DFT results

We ran r2SCAN meta-GGA on Ba3CaS4 (Cmmm, no. 65) and found that its cell volume is 490.6 Å³ and its number of atoms in the cell is 16.
When SmHgW2O8 (P-1, no. 2) is calculated with r2SCAN+rVV10, the cell volume is 360.7 Å³, the number of formula units Z is 2 and the volume per atom is 15.03 Å³.
When TiSiC2 (Cm, no. 8) is calculated with DFT (PBEsol), the cell volume is 185.3 Å³, the number of formula units Z is 4 and the volume per atom is 11.58 Å³.
When Cs2TeCl4I2 (I4/mmm, no. 139) is calculated with r2SCAN meta-GGA, the cell volume (18 atoms) is 680.4 Å³.
We ran HISS on Cd3Zn2Se3Te2 (Cm, no. 8) and found that its cell volume is 567.2 Å³ and its number of atoms in the cell is 20.
When AgTaS3 (Pmn21, no. 31) is calculated with r2SCAN meta-GGA, the cell volume (10 atoms) is 184.5 Å³ and the volume per atom is 18.45 Å³.
When InAl3As4 (I-42m, no. 121) is calculated with r2SCAN meta-GGA (remark: doubtful: two programs disagree under PBEsol), the cell volume is 385.8 Å³ and the number of formula units Z is 2.
We ran r2SCAN+rVV10 on PbSe (P63/mmc, no. 194) and found that its cell volume (Z = 2) is 141.5 Å³.
We ran r2SCAN meta-GGA on Ag2SrSiTe4 (I222, no. 23) and found that its cell volume is 496.0 Å³ and its number of atoms in the cell is 16.
When Sn2HfZrO6 (P4/mmm, no. 123) is calculated with DFT (PBEsol), the cell volume is 139.1 Å³ and the number of formula units Z is 1.
When RbCuO2 (Cmcm, no. 63) is calculated with r2SCAN+rVV10, the cell volume (16 atoms) is 302.2 Å³.
When MgPt (P213, no. 198) is calculated with r2SCAN meta-GGA, the cell volume (Z = 4) is 128.2 Å³.
We ran PET-MAD-S 1.6 (machine-learned potential) on WHf3S4Se4 (Cc, no. 9) and found that its cell volume (48 atoms) is 1107 Å³.
When SrAcAgS3 (Cmcm, no. 63) is calculated with r2SCAN+rVV10, the cell volume is 620.6 Å³, the number of formula units Z is 4 and the volume per atom is 25.86 Å³.
When V2Mo2Al3 (R-3m, no. 166) is calculated with DFT (PBEsol), the cell volume (hexagonal axes) is 299.1 Å³ and the number of atoms in the cell is 21.
We ran r2SCAN meta-GGA on K2Sr2W3O12 (P1, no. 1) and found that its cell volume is 343.1 Å³ and its number of formula units Z is 1.
We ran DFT (PBEsol) on CaRuPtSi2 (I-4m2) and found that its cell volume (10 atoms) is 165.9 Å³.
When CoIn2TiO6 (R3, no. 146) is calculated with r2SCAN meta-GGA, the cell volume (hexagonal axes, Z = 3) is 344.2 Å³ and the volume per atom is 11.47 Å³.
We ran GFN1-xTB (tight binding) on AlAs (P42/mnm) and found that its cell volume is 183.6 Å³ and its number of formula units Z is 4.
We ran PET-OMat-S (machine-learned potential) on ZrSiSe4 (I41/a) and found that its cell volume is 542.2 Å³ and its number of atoms in the cell is 24.
When Mo4Se7Te (Cm) is calculated with r2SCAN+D3(BJ), the cell volume (24 atoms) is 506.3 Å³.
When InGaPSb (R3m) is calculated with PET-OMAD-S (machine-learned potential), the cell volume (hexagonal axes) is 322.7 Å³, the number of atoms in the cell is 12 and the volume per atom is 26.89 Å³.
When Pt2RhAuZn2 (I4/mmm) is calculated with r2SCAN meta-GGA, the cell volume is 351.0 Å³, the number of formula units Z is 4 and the volume per atom is 14.63 Å³.
We ran r2SCAN meta-GGA on Y2RuPd (Fm-3m, no. 225) and found that its cell volume (Z = 4) is 325.8 Å³.
When cubic Ti2C is calculated with r2SCAN meta-GGA, the cell volume (48 atoms) is 640.8 Å³.
When CsKS3 (Cmc21) is calculated with SevenNet-l3i5 (machine-learned potential), the cell volume is 650.6 Å³ and the number of atoms in the cell is 20.
When AgTlI2 (P4/mmm, no. 123) is calculated with DFT (PBE), the cell volume is 133.3 Å³ and the number of atoms in the cell is 4.
When IrZn2 (Cmmm, no. 65) is calculated with r2SCAN+rVV10, the cell volume (Z = 4) is 162.4 Å³.
We ran r2SCAN meta-GGA on NaSb3Te2 (P-3m1, no. 164) and found that its cell volume (6 atoms) is 186.5 Å³.
We ran r2SCAN+rVV10 on PtO2 (R-3m, no. 166) and found that its cell volume (hexagonal axes, Z = 3) is 106.9 Å³.
We ran r2SCAN meta-GGA on TaNb2Ru3 (Pmma, no. 51) and found that its cell volume (Z = 2) is 189.5 Å³.
We ran r2SCAN meta-GGA on GdSn2 (Cmcm) and found that its cell volume (Z = 4) is 322.1 Å³.